Computed values

1. C18H18N8NiO2 (P-1, No. 2): r²SCAN+rVV10 B/G 2.33, vl 3.80 km s⁻¹, transverse acoustic velocity 1.98 km s⁻¹, average speed of sound 2.22 km s⁻¹, θ_Debye 310 K, minimum lattice thermal conductivity 0.95 W/(m·K)
2. FeCo3Si4 (R3): DFT (r2SCAN) (remark: metallic, and in good metals electrons carry most of the heat) B/G 1.62, vl 7.77 km s⁻¹, transverse acoustic velocity 4.52 km s⁻¹, average speed of sound 5.02 km s⁻¹, θ_Debye 678 K, minimum lattice thermal conductivity 1.9 W/(m·K)